| crystal | space group | theory | reflectance at a wavelength of 450 nm [%] | reflectance at a wavelength of 550 nm [%] | reflectance at a wavelength of 633 nm [%] | reflectance at a wavelength of 650 nm [%] |
|---|---|---|---|---|---|---|
| FeCoIrAl | F-43m | r²SCAN | 57 | 61 | 52 | 51 |
| SrGe2As2 | R-3m | r²SCAN+rVV10 | 56 | 47 | 46 | 46 |
| Y6InAl2 | Immm | r²SCAN | 45 | 50 | 56 | 56 |
| Ba3Ir4In4 | I-43m | r²SCAN | 41 | 39 | 49 | 49 |
| Pd7InAs2Te2 | I4/mmm | r²SCAN | 62 | 69 | 68 | 68 |
| SrPdZn4 | Pmma | r²SCAN | 58 | 66 | 73 | 74 |
| MgAu8 | I4/mmm | r²SCAN | 42 | 66 | 86 | 87 |
| TbPd2Ge2 | I4/mmm | r²SCAN | 39 | 44 | 56 | 57 |
| Y3MgIn3Te8 | R-3m | r²SCAN+rVV10 | 38 | 34 | 32 | 31 |
| MgIrAl | P-62m | r²SCAN | 59 | 65 | 59 | 59 |
| Pd3SnTe | Pmc21 | r²SCAN | 47 | 57 | 62 | 63 |
| Ca2Pd4CuSb3 | P-4m2 | r²SCAN | 45 | 49 | 52 | 52 |